First-principles data

SrCa2B12O21 (Pm) by r2SCAN meta-GGA -> net magnetic moment 0.00 μB/formula unit
TaW5O18(NO2) (Cmm2) by r2SCAN+U -> net magnetic moment 0.00 μB/formula unit
CdAl₂SiAs₄ (#121) by r2SCAN+rVV10 -> net magnetic moment 0.00 μB/formula unit
CaGa₂Se₄ (#164) by r2SCAN+rVV10 -> net magnetic moment 0.00 μB/formula unit
SrCa(O2)2 (I41/a) by HSE06 hybrid DFT -> net magnetic moment 0.00 μB/formula unit
CsAsSeS₅ (#62) by r2SCAN+rVV10 -> net magnetic moment 0.00 μB/formula unit
MnAu₃Cd (#11) by HSE06 hybrid DFT (remark: another spin order may be lower) -> net magnetic moment 4.57 μB/formula unit
Ba₄SnAs₄ (#137) by r2SCAN+rVV10 -> net magnetic moment 0.00 μB/formula unit
MgMn(CO3)2 (R-3) by r2SCAN+U -> net magnetic moment 0.00 μB/formula unit
IrSeBr (Pmmn) by r2SCAN+rVV10 -> net magnetic moment 0.00 μB/formula unit
Os₂VAl (#225) by r2SCAN meta-GGA -> net magnetic moment 0.00 μB/formula unit
SrCa₂BiN₃ (#11) by r2SCAN meta-GGA -> net magnetic moment 0.01 μB/formula unit
C15 Laves phase CeIr₂ by HSE06 hybrid DFT -> net magnetic moment 0.98 μB/formula unit
Ca₂RhZnO₆ (#12) by LAK (remark: other calculations of this phase find no net moment) -> net magnetic moment 3.01 μB/formula unit
D019 Ni₃Sn by r2SCAN meta-GGA -> net magnetic moment 0.00 μB/formula unit
FeSi2O6 (C2) by r2SCAN+U -> net magnetic moment 4.00 μB/formula unit
Fe₃TlGe₂ (#191) by DFT (PBEsol) (remark: not the ground state) -> net magnetic moment 4.26 μB/formula unit
InWO₃ (#221) by r2SCAN meta-GGA -> net magnetic moment 0.00 μB/formula unit
Si₅O₄Se₆ (#84) by r2SCAN meta-GGA -> net magnetic moment 0.00 μB/formula unit
Nb₂Pt₃Sn₂Sb (#44) by r2SCAN meta-GGA -> net magnetic moment 0.00 μB/formula unit
Ti5Nb3 (Pmm2) by r2SCAN meta-GGA -> net magnetic moment 0.00 μB/formula unit
Sr3Pt2 (R-3) by r2SCAN+rVV10 -> net magnetic moment 0.00 μB/formula unit
La₃Re₅Si₇ (#25) by r2SCAN meta-GGA -> net magnetic moment 0.00 μB/formula unit
LaSe₂ (#14) by r2SCAN+rVV10 -> net magnetic moment 0.00 μB/formula unit
CoS2O6F2 (P-3) by HISS -> net magnetic moment 3.00 μB/formula unit
CaCo₂As₂ (#139) by r2SCAN meta-GGA -> net magnetic moment 1.65 μB/formula unit
Ni2AgCuPd2 (Amm2) by DFT-LDA (remark: doubtful; another spin order may be lower) -> net magnetic moment 1.45 μB/formula unit
rock-salt CoH by WC (remark: other calculations of this phase find no net moment) -> net magnetic moment 1.13 μB/formula unit
SrAuAl (#62) by r2SCAN meta-GGA -> net magnetic moment 0.00 μB/formula unit
NaGeCl3 (R-3) by r2SCAN+rVV10 -> net magnetic moment 0.00 μB/formula unit
Sr5Cu2O8 (I4/mmm) by r2SCAN+U -> net magnetic moment 0.00 μB/formula unit
MnBi (#123) by r2SCAN meta-GGA -> net magnetic moment 0.00 μB/formula unit